InKS2(11-20) in R-3m, 7.8 Å thin film
functional: DFT (PBEsol)
surface electron affinity: 2.83 eV

N2SiZn(11-20) in P3m1, 4.6 Å thin film
functional: DFT (LDA)
surface electron affinity: 4.53 eV

O5Ta2(010) in Pmmn, 19.7 Å thin film
functional: DFT (PBEsol)
surface electron affinity: 4.86 eV
experiment: O5Ta2 (phase not stated): surface electron affinity 3.3 eV

AlGa2P3(11-20) in P3m1, 5.7 Å thin film
functional: MS2
surface electron affinity: 5.12 eV